First-principles data

## sodium zinc tin germanide (Na₂ZnSn₄Ge) (space group I4̄2d), (105) face
r²SCAN results
remark: may be polar
surface formation energy: 0.57 J/m2

## tetragonal LiBO₂
r²SCAN results
Pugh ratio (K/G): 1.43
longitudinal wave speed cL: 10.7 km/s
shear wave velocity: 6.46 km/s
Debye-averaged speed of sound: 7.14 km/s
ΘD: 1104 K
lower limit of lattice thermal conductivity: 3.6 W/(m K)

## Pt3In on ZnO(10-10)
r²SCAN with HSE06 band edges results
remark: this method failed its lab check
n-type SBH: 0.25 eV
p-type SBH: 2.25 eV

## calcium rhodium arsenide (CaRhAs₂) (space group Cmcm)
r²SCAN results
3d-projected local density of states at the Fermi level per eV per calcium atom: 0.18
4d-projected local density of states at the Fermi level per eV per rhodium atom: 0.48
4s-projected local density of states at the Fermi level per eV per arsenic atom: 0.040
4p-projected local density of states at the Fermi level per eV per arsenic atom: 0.29

## La2CoInO6 (space group P21/c)
r²SCAN+U results
√⟨u²⟩ per Cartesian component for La at 0 K: 0.033 Å
√⟨u²⟩ per Cartesian component for Co at 0 K: 0.033 Å
√⟨u²⟩ per Cartesian component for In at 0 K: 0.031 Å
√⟨u²⟩ per Cartesian component for O at 0 K: 0.057 Å

## In₂Ge₃Br₈ (space group C2/m)
r²SCAN+rVV10 results
mean In Bader volume: 32.2 Å³
mean Ge Bader volume: 17.9 Å³
mean Br Bader volume: 37.1 Å³

## rubidium vanadium bromide (RbVBr₃) (space group P6₃cm), (101̄0) face, outermost layer half a layer of Br, subsurface RbVBr
r²SCAN+U+rVV10 results
occupied surface-state energy relative to the VBM: 0.45 eV
mean tensile surface stress (τ11 + τ22)/2: -0.1 N/m

## La11CoNiSb10Te (space group P1), (011) surface
r²SCAN results
surface formation energy: 0.86 J/m2

## Ta2W3Pb (space group Cmmm)
GGA-PBEsol results
density of states N(E) averaged over approximately EF ± 0.2 eV: 0.596 states/eV per atom

## RbLaSeS (space group R3m), at 300 K
r²SCAN+rVV10 results
κL: 3.1 W/(m K)
κ_lat without phonon-isotope scattering: 3.1 W/(m K)
polycrystalline lattice thermal conductivity (100 nm grain size): 2.3 W/(m K)
phonon thermal diffusivity Dph: 2.4 mm²/s
isochoric volumetric heat capacity: 1.25 MJ/(m³ K)
heat-capacity-weighted anharmonic linewidth (% of frequency): 1.5

## GeSi₇O₁₆ (space group P3₁21)
r²SCAN results
bulk modulus: 40 GPa

## Ti3Ni20B6 (space group Fm-3m)
r²SCAN results
transport spin polarization (negative if minority spins dominate): 0.00 %
lowest Drude plasma frequency in any crystal direction: 2.45 eV
max. eigenvalue of the ωp tensor: 2.45 eV
ρλ product: 15.7 10⁻¹⁶ Ω m²
best-axis resistivity scaling figure of merit ρ0 × λ: 15.7 10⁻¹⁶ Ω m²
ρλ along the worst axis: 15.7 10⁻¹⁶ Ω m²

## indium niobium oxide (InNbO₄) (space group C2/m), (001) face, slab thickness = 13.3 Å
HISS results
calculated direct band gap: 5.737 eV

## ScMo5 (space group C2/m), at 6 GPa
PBEsol+DMFT results
largest local d moment surviving at long times in the paramagnet: 0.082 μ_B
largest unscreened (instantaneous) d-shell local moment: 1.761 μ_B
mass enhancement m*/m: 1.082

## stannite Cu₂CdGeSe₄, Li_Cd, in the growth limit that most favours this defect
r²SCAN with HSE06 band edges results
defect formation energy of the 0 charge state for EF at the valence band edge: 0.63 eV
defect formation energy of the -1 charge state for EF at the valence band edge: 0.68 eV

## Cs₂HfTe₃O₁₂ (space group R3̄m)
HSE results
calculated energy band gap: 3.38 eV